Calculated properties

compound; space group; method; result
Ba3In2Ge3 (barium indium germanide); Cmcm; r²SCAN; "convex hull distance ΔE_hull 52 meV per atom; cohesive energy (E_coh) 3.43 eV per atom; total DOS at the Fermi energy 0.18 per eV per atom; γ_band 3.36 mJ/(mol K²); theoretical density 5.75 g cm⁻³"
La-Ga-Sn compound La8GaSn2; C2/m; r²SCAN; "convex hull distance ΔE_hull 60 meV per atom; cohesive energy (E_coh) 4.21 eV per atom; total DOS at the Fermi energy 1.01 per eV per atom; γ_band 26.2 mJ/(mol K²); theoretical density 6.55 g cm⁻³; formation energy with SOC -0.499 eV per atom"